- NaZnAsO4 (sodium zinc arsenate) [P63, no. 173]: r2SCAN unit cell volume (Z = 6) 572.5 Å³, volume per atom 13.63 Å³
- NaCu2PSe4 [I-42m]: PET-OMAD-S (machine-learned potential) unit cell volume (16 atoms) 350.1 Å³